Simulation summary

Crystal & Space group & Functional & Remark & Result \\
\hline
orthorhombic Pr$_{4}$Ni$_{13}$B$_{4}$ & Cmmm, #65 & DFT (PBE) & - & unit cell volume 593.5 Å³; number of formula units Z 2 \\
orthorhombic In$_{5}$SnSb$_{3}$Te & C222$_{1}$, #20 & r2SCAN+rVV10 & - & unit cell volume 1406 Å³; number of formula units Z 4; volume per atom 35.14 Å³ \\
monoclinic ordered Hf$_{0.5}$Ti$_{0.5}$O$_{2}$ & C2/m, #12 & PET-OMat-S (machine-learned potential) & - & unit cell volume 312.8 Å³; number of atoms in the cell 24 \\
Zr2Ni3 & Cmcm & DFT (r2SCAN) & - & unit cell volume 301.0 Å³; number of formula units Z 4; volume per atom 15.05 Å³ \\
hexagonal YVB$_{4}$ & P6/mmm, #191 & DFT (r2SCAN) & - & unit cell volume 57.99 Å³; number of formula units Z 1 \\
tetragonal Ba$_{3}$InSe$_{4}$Cl & I4/mcm, #140 & hybrid DFT (HSE06) & - & unit cell volume (Z = 4) 1125 Å³ \\
cubic ordered Cs$_{0.75}$Li$_{0.25}$Br & Pm-3m, #221 & AM05 & - & unit cell volume (8 atoms) 353.8 Å³; volume per atom 44.23 Å³ \\
rhombohedral Ga$_{7}$P$_{5}$Sb$_{2}$ & R3m, #160 & SevenNet-l3i5 (machine-learned potential) & - & unit cell volume (hexagonal axes, Z = 3) 971.8 Å³ \\
rhombohedral SrZnAsI & R-3m, #166 & rVV10 & - & unit cell volume (hexagonal axes) 731.6 Å³; number of atoms in the cell 24 \\
monoclinic In$_{2}$Al$_{2}$P$_{2}$SbAs & Pm, #6 & PET-MAD-S 1.6 (machine-learned potential) & - & unit cell volume 206.7 Å³; number of formula units Z 1; volume per atom 25.84 Å³ \\
tetragonal Ga$_{2}$Te$_{3}$ & I4$_{1}$md, #109 & DFT (LDA) & - & unit cell volume 670.3 Å³; number of atoms in the cell 20 \\
monoclinic CaY$_{7}$Ag$_{2}$GeSi$_{6}$As$_{3}$ & Cm, #8 & DFT (r2SCAN) & - & unit cell volume 890.8 Å³; number of atoms in the cell 40 \\
tetragonal FeAlGe & P4$_{2}$/mmc, #131 & DFT (r2SCAN) & - & unit cell volume (Z = 2) 90.60 Å³ \\
Mn3V(PO4)6 & R3 & DFT (r2SCAN) & - & unit cell volume (hexagonal axes, 102 atoms) 1223 Å³ \\
orthorhombic TaWCo$_{6}$ & Pmm2, #25 & DFT (r2SCAN) & doubtful & unit cell volume (Z = 1) 94.74 Å³ \\
tetragonal LaFeN$_{2}$ & P4/mmm, #123 & DFT (r2SCAN) & - & unit cell volume 53.32 Å³; number of formula units Z 1; volume per atom 13.33 Å³ \\